r2SCAN+rVV10 gives silicon monotelluride in R3m a total magnetic moment of 0.00 μB/formula unit.
HSE06 gives Tl2MnSiS4 in I-42m a magnetic moment of 0.00 μB per formula unit.
LDA gives Ti2MnRu in P4/mmm a total spin moment per formula unit of 0.26 μB.
vdW-DF3-opt2 gives diphosphorus triselenide in Cm a magnetic moment of 0.00 μB per formula unit.
r2SCAN predicts that Eu2BN2I in P21/m has a total spin moment of 14.00 μB per formula unit.
r2SCAN gives Hf2Co3Ni4 in Fmmm a total spin moment of 0.00 μB/formula unit.
r2SCAN predicts that SrFeB3O7 in Cmme has a magnetic moment per formula unit of 0.00 μB.
r2SCAN gives Sr2AuN in Cmcm a magnetic moment of 0.00 μB per formula unit.
r2SCAN+U predicts that Mn2WO5 in Cc has a net magnetic moment of 0.00 μB per formula unit.
revPBE gives Th3Si2 in P4/mbm a total magnetic moment of 0.00 μB/formula unit.
r2SCAN gives CaPtGe in Pnma a magnetic moment per formula unit of 0.00 μB.
r2SCAN predicts that L12 HfRh3 has a net magnetic moment per formula unit of 0.00 μB.
PBEsol gives Pt2Pd2Ni5 in C2/m a total spin moment of 4.97 μB per formula unit.
r2SCAN gives YScHfO5 in Cc a magnetic moment of 0.00 μB/formula unit.
r2SCAN predicts that Zr5NiSn3 in P63/mcm has a magnetic moment of 0.00 μB/formula unit.
r2SCAN predicts that Ta2RuAu in P4/nmm (remark: the magnetic order is undecided) has a total magnetic moment of 0.18 μB/formula unit.